Simulation summary

phenanthrene (C14H10) (pressure: 2 GPa) was studied in non-SCC DFTB+LJ (tight binding) (remark: doubtful), where its directionally averaged hole effective mass (harmonic mean) equals 5.557 m₀.